Computed values

compound & symmetry & case & functional & W (frontier d band) [eV] & dominant hopping parameter t for the frontier d bands [eV] & dimensionality of the strong-hopping network & variation in orbital energy among the frontier d orbitals [eV] \\
\hline
Cu3K2Cl2F6 & No. 166 & bands: r2scan & DFT-r2SCAN & 0.90 & 0.144 & 2 & 0.17 \\
MgCuF4 & No. 14 & bands: r2scan & DFT-r2SCAN & 0.38 & 0.032 & 3 & 0.00 \\